Calculated properties

| formula | space group | case | functional | result |
|---|---|---|---|---|
| (0001) La$_{2}$Fe$_{2}$I surface | P6$_{3}$/mmc | top layer a half layer of I, then La | r2SCAN+rVV10 | site-projected magnetic moment of the outermost Fe atoms 2.31 μ_B |
| (102) Ba$_{2}$FeO$_{3}$F surface | P4/nmm | top layer a half layer of O, then Fe, a half layer of Ba, O, a half layer of O and F | r2SCAN+U | site-projected magnetic moment of the outermost Fe atoms 3.63 μ_B |
| (100) SrCo$_{2}$GeN surface | Cmcm | top layer SrCo$_{2}$GeN, then SrCo$_{2}$GeN | r2SCAN | site-projected magnetic moment of the outermost Co atoms 1.34 μ_B |
| (001) K$_{2}$NiZr$_{2}$F$_{12}$·6H$_{2}$O surface | P2$_{1}$/c | top layer H, then 2 F | r2SCAN+U | site-projected magnetic moment of the outermost Ni atoms 1.74 μ_B |
| CeRu2B2(010) slab | Fddd | B-terminated, with CeRu2 beneath | r2SCAN | site-projected magnetic moment of the outermost Ce atoms 0.96 μ_B |
| (10$\bar{1}$) patronite vanadium tetrasulfide surface | C2/c | top layer S (out of 3 S), then 2 S (out of 3 S) and S | r2SCAN+rVV10 | site-projected magnetic moment of the outermost V atoms 0.96 μ_B |
| (011) YFe$_{6}$Ga$_{6}$ surface | Immm | top layer a half layer of Fe, then 2 Ga | r2SCAN | site-projected magnetic moment of the outermost Fe atoms 2.93 μ_B |
| (010) CuRuF$_{6}$ surface | P$\bar{1}$ | top layer F, then 2 F | r2SCAN | site-projected magnetic moment of the outermost Cu atoms 0.70 μ_B; site-projected magnetic moment of the outermost Ru atoms 1.15 μ_B |
| (101) melilite-type Ba$_{2}$CoGe$_{2}$O$_{7}$ surface | - | top layer O (out of GeO), then Ba, 2 O, Ge (out of GeO) and CoO | r2SCAN+U | site-projected magnetic moment of the outermost Co atoms 2.41 μ_B |
| (001) MgMnSi$_{2}$O$_{6}$ surface | C2/c | top layer O, then O and SiO | r2SCAN+U | site-projected magnetic moment of the outermost Mn atoms 4.14 μ_B |
| (10$\bar{1}$0) Sc$_{2}$Al surface | P6$_{3}$/mmc | top layer a half layer of Sc, then ScAl | r2SCAN | site-projected magnetic moment of the outermost Sc atoms 0.22 μ_B |